Computed values

According to r²SCAN+rVV10 with HSE06 band edges, the tetragonal AgAlSe2(101)/cubic RuSe2(100) interface has a ΔEv (AgAlSe2 relative to RuSe2) of -0.07 eV and a ΔEc (AgAlSe2 relative to RuSe2) of 1.02 eV.

At the PBEsol level, AlB2P2Sb [P3m1] shows an E_f of 0.01 eV atom⁻¹.

According to PBEsol on HSE06 bands + spin-orbit coupling, p-type carriers in ordered In0.25Al0.75Sb [P-43m] has a highest phonon energy ħω_max of 40 meV.

At the r2SCAN level, Pt7LiCu4 [Pmm2] (remark: doubtful: it includes the strain energy of another functional's geometry) shows an E_f of -0.21 eV atom⁻¹.

According to HSE06, an Ir_La center in a-La–O (40 at.% La and 60 at.% O) (mean over sites) (remark: this method missed its lab check; a learned potential made the glass) has an Et − EV, vertical transition -2 → -1 of 1.90 eV and a vertical transition level (-2 → -1), depth below the conduction band minimum of 2.91 eV.

According to r2SCAN, Pt4Cu5Ge [P-1] has a shear modulus μ of 62.0 GPa, a Young's modulus E of 169 GPa, a Poisson's coefficient ν of 0.36, a mass density of 14.6 g/cc, a modulus of hydrostatic compression of 201 GPa and a universal anisotropy index A^U of 0.91.

According to r2SCAN, SrRhZn [P4/nmm] has a mean net atomic charge of Sr from Bader analysis of 1.26 e, a mean net atomic charge of Rh from Bader analysis of -0.92 e and a mean net atomic charge of Zn from Bader analysis of -0.34 e.

At the r²SCAN + spin-orbit coupling level, electrons in CdZr4(PO4)6 [R-3] (remark: The electrons are so heavy that they may hop rather than move in bands, which the calculation assumes) shows a thermoelectric power at 900 K and a carrier density of 1e+18 cm⁻³ of -769 uV/K, a thermoelectric power at 900 K and a carrier density of 1e+19 cm⁻³ of -570 uV/K, a thermoelectric power at 900 K and a carrier density of 1e+20 cm⁻³ of -372 uV/K and a thermoelectric power at 900 K and a carrier density of 1e+21 cm⁻³ of -179 uV/K.